With PBEsol+DMFT at 600 K, we obtain for MnHf(BO3)2 (R-3) (double counting: following, kelvin: 600) a magnetic ions' share of the states at the poorer edge of the gap by DMFT, taken as 0 if there is no gap or a wide band sets it of 1 % and a mean lasting moment of the Mn atoms by DMFT of 4.9 μB.
With PBEsol+DMFT at 600 K with U = 6.6 eV and a fixed double counting, we obtain for LaCo2As2 (I4/mmm) (u: 6.6, double counting: fixed, kelvin: 600) a magnetic ions' share of the states at the poorer edge of the gap by DMFT, taken as 0 if there is no gap or a wide band sets it of 0.0 %.